Computed values

We ran r²SCAN+rVV10 on Y4CI5 [C2/m] and found that its elastic shear modulus is 23.1 GPa, its Young's modulus is 55.9 GPa, its Poisson's ratio σ is 0.21, its volumetric mass density is 5.48 g cm⁻³, its bulk modulus (K) is 30.4 GPa and its universal elastic anisotropy index is 0.36.
When nickel nitrate (Ni(NO3)2) [R-3] is calculated with r²SCAN+U, the elastic shear modulus is 23.5 GPa, the Young's modulus is 61.2 GPa, the Poisson's ratio σ is 0.30, the volumetric mass density is 3.08 g cm⁻³, the bulk modulus (K) is 50.8 GPa and the universal elastic anisotropy index is 0.74.
We ran DFT (r2SCAN) on zinc cobalt telluride (ZnCo2Te4) [Fd-3m] and found that its elastic shear modulus is 36.1 GPa, its Young's modulus is 92.8 GPa, its Poisson's ratio σ is 0.28, its volumetric mass density is 7.11 g cm⁻³, its bulk modulus (K) is 71.9 GPa and its universal elastic anisotropy index is 0.09.
We ran DFT (r2SCAN) on La2MgZnSe5 [Cmc21] and found that its elastic shear modulus is 33.6 GPa, its Young's modulus is 85.9 GPa, its Poisson's ratio σ is 0.28, its volumetric mass density is 5.75 g cm⁻³, its bulk modulus (K) is 64.7 GPa and its universal elastic anisotropy index is 0.12.
We ran DFT (r2SCAN) on magnesium titanium nitride (MgTi3N4) [R-3m] and found that its elastic shear modulus is 184 GPa and its Young's modulus is 443 GPa.
We ran DFT (r2SCAN) on SmTiGe [P4/nmm] and found that its elastic shear modulus is 54.5 GPa, its Young's modulus is 135 GPa, its Poisson's ratio σ is 0.23, its volumetric mass density is 6.81 g cm⁻³, its bulk modulus (K) is 84.4 GPa and its universal elastic anisotropy index is 0.46.
We ran DFT (r2SCAN) on ScIr3Si7 [R-3c] and found that its elastic shear modulus is 128 GPa, its Young's modulus is 315 GPa, its Poisson's ratio σ is 0.23, its volumetric mass density is 8.36 g cm⁻³, its bulk modulus (K) is 195 GPa and its universal elastic anisotropy index is 0.03. In experiments on it, the density is 8.403 g/cm³ (from lattice constants, X-ray diffraction).
We ran r²SCAN+rVV10 on barium ruthenium germanide (BaRuGe) [P4/nmm] and found that its elastic shear modulus is 21.1 GPa, its Young's modulus is 52.0 GPa, its Poisson's ratio σ is 0.23, its volumetric mass density is 6.82 g cm⁻³, its bulk modulus (K) is 16.9 GPa and its universal elastic anisotropy index is 8.3.